DFT results

When Y6Cu2ZnAg3 (I4mm) is calculated with PET-OMAD-S (machine-learned potential), the volume of the unit cell is 523.5 Å³ and the number of atoms in the cell is 24.
We ran PET-OMat-S (machine-learned potential) on Ta4MoSi3C8 (P3m1) and found that its unit-cell volume (Z = 1) is 203.1 Å³.